Calculated properties

| formula | space group | method | remark | result |
|---|---|---|---|---|
| c-trihafnium tetranitride | - | HSE06 + SOC | - | undoped carriers of each sign (900 K) 8.3e+14 per cm³ |
| hexagonal SrIn₂N₂ | P6₃/mmc | HSE06 + SOC | - | undoped carriers of each sign (600 K) 3.7e+14 per cm³; undoped carriers of each sign (900 K) 2.7e+16 per cm³ |
| Cd4ZnSe5 | R3m | r2SCAN + SOC | The undoped crystal's own electrons and holes change the coefficient by 10 μV/K or more up to 10¹⁸ per cm³ at 900 K, and the second set's often at heavier doping and lower temperature too. Those values hang on the gap, and on giving electrons and holes the same relaxation time. r2SCAN usually makes a gap too narrow. HSE06 gives these bands a gap of 1.45 eV | undoped carriers of each sign (600 K) 8.9e+14 per cm³; undoped carriers of each sign (900 K) 4.6e+16 per cm³ |
| rhombohedral antimony(III) sulfide | R-3m | r2SCAN + SOC | The undoped crystal's own electrons and holes change the coefficient by 10 μV/K or more up to 10¹⁸ per cm³ at 600 K and up to 10¹⁹ at 900 K, and the second set's often at heavier doping and lower temperature too. Those values hang on the gap, and on giving electrons and holes the same relaxation time. r2SCAN usually makes a gap too narrow. HSE06 gives these bands a gap of 0.70 eV | undoped carriers of each sign (300 K) 9.7e+14 per cm³; undoped carriers of each sign (600 K) 3.9e+17 per cm³; undoped carriers of each sign (900 K) 4.3e+18 per cm³ |
| monoclinic Mo₃Al₈ | C2/m | HSE06 + SOC | - | undoped carriers of each sign (300 K) 4e+17 per cm³; undoped carriers of each sign (600 K) 9e+18 per cm³; undoped carriers of each sign (900 K) 3.6e+19 per cm³ |
| triclinic HgC₁₂N₆H₈Br₂ | P-1 | r2SCAN + SOC | The undoped crystal's own electrons and holes change the coefficient by 10 μV/K or more up to 10¹⁸ per cm³ at 900 K, and the second set's often at heavier doping and lower temperature too. Those values hang on the gap, and on giving electrons and holes the same relaxation time. r2SCAN usually makes a gap too narrow. HSE06 gives these bands a gap of 2.51 eV | undoped carriers of each sign (900 K) 1.7e+17 per cm³ |
| orthorhombic K₂NaGaAs₂ | Ibam | HSE06 + SOC | - | undoped carriers of each sign (900 K) 3.4e+15 per cm³ |
| K2Mg5Sn3 | I4/mmm | r2SCAN + SOC | The undoped crystal's own electrons and holes change the coefficient by 10 μV/K or more up to 10²¹ per cm³ at 300 K, up to 10²¹ at 600 K and up to 10²¹ at 900 K, and the second set's often at heavier doping and lower temperature too. Those values, of which some even have their sign reversed, hang on the overlap, and on giving electrons and holes the same relaxation time. r2SCAN can close a real gap. HSE06 gives these bands no gap | undoped carriers of each sign (300 K) 2e+20 per cm³; undoped carriers of each sign (600 K) 3.4e+20 per cm³; undoped carriers of each sign (900 K) 4.7e+20 per cm³ |